First-principles data

compound & symmetry & case & method & result \\
\hline
Ba$_{2}$HgAs$_{2}$ & Pmmn, no. 59 & gap: HSE06, wavelength: 1310, thickness: 500 & r2SCAN & calculated Kane energy of the transition across the least direct gap 0.00 eV \\
Lu$_{4}$BiO$_{4}$Br & Imma, no. 74 & gap: HSE06, wavelength: 589, thickness: 500 & r2SCAN & calculated Kane energy of the transition across the least direct gap 0.00 eV \\
ordered In$_{0.5}$Ga$_{0.5}$Se & R3m, no. 160 & - & r2SCAN+rVV10 & calculated Kane energy of the transition across the least direct gap 2.60 eV \\
MgTeCl$_{6}$ & P$\bar{3}$1m, no. 162 & - & r2SCAN+rVV10 & calculated Kane energy of the transition across the least direct gap 2.63 eV \\
Tc$_{5}$ZnGa$_{3}$Si$_{6}$ & P1, no. 1 & gap: G0W0, wavelength: 589, thickness: 500 & r2SCAN & calculated Kane energy of the transition across the least direct gap 0.17 eV \\
LiMo$_{2}$Te$_{4}$F & P6$_{3}$/mmc, no. 194 & - & r2SCAN+rVV10 & calculated Kane energy of the transition across the least direct gap 1.47 eV \\
SrCdO₂ & P6₃mc & - & r2SCAN & calculated Kane energy of the transition across the least direct gap 2.90 eV; calculated height of the onset of absorption above the band gap 0.07 eV \\
ordered Ba$_{0.2}$Sr$_{0.8}$O & I4/mmm, no. 139 & - & r2SCAN+rVV10 & calculated Kane energy of the transition across the least direct gap 0.02 eV \\
BaCuScTe3 & Cmcm & - & r2SCAN & calculated Kane energy of the transition across the least direct gap 0.29 eV \\
delafossite CuScO$_{2}$ & R$\bar{3}$m, no. 166 & - & r2SCAN & calculated Kane energy of the transition across the least direct gap 1.90 eV \\
MgGa$_{2}$Se$_{4}$ & P$\bar{3}$m1, no. 164 & - & r2SCAN+rVV10 & calculated Kane energy of the transition across the least direct gap 0.79 eV \\
CsTi$_{2}$(PO$_{3}$F)$_{2}$(PO$_{4}$)F$_{2}$ & P2/c, no. 13 & - & r2SCAN & calculated Kane energy of the transition across the least direct gap 0.00 eV \\
As$_{2}$O$_{3}$ & Fdd2, no. 43 & gap: HSE06, wavelength: 589, thickness: 500 & r2SCAN+rVV10 & calculated Kane energy of the transition across the least direct gap 0.19 eV \\
LiCoVSiO$_{6}$ & C2, no. 5 & gap: HSE06, wavelength: 589, thickness: 500 & r2SCAN+U & calculated Kane energy of the transition across the least direct gap 0.03 eV \\
Ba$_{2}$NCl & R$\bar{3}$m, no. 166 & - & r2SCAN+rVV10 & calculated Kane energy of the transition across the least direct gap 0.01 eV \\
Zn$_{2}$MoO$_{4}$(TeO$_{3}$) & P2$_{1}$, no. 4 & - & r2SCAN & calculated Kane energy of the transition across the least direct gap 1.05 eV \\
BCN & Amm2, no. 38 & gap: HSE06, wavelength: 589, thickness: 500 & r2SCAN & calculated Kane energy of the transition across the least direct gap 2.85 eV \\